Compound  Space group  Method  Result
RbLiTiO₃  No. 63  DFT (r2SCAN)  magnitude of C_Q(Li) 0.051 MHz; maximum lithium nuclear quadrupole resonance (NQR) frequency 0.028 MHz; zz component of the Ti electric-field-gradient tensor in its principal axis system 2.00 ×10²¹ V/m²; electric field gradient asymmetry η at the titanium nucleus 0.62; magnitude of C_Q(Ti) 11.9 MHz; maximum titanium nuclear quadrupole resonance (NQR) frequency 2.45 MHz
Zn2GaSbO6  R3  DFT (r2SCAN)  magnitude of C_Q(Sb) 6.39 MHz; maximum antimony nuclear quadrupole resonance (NQR) frequency 1.92 MHz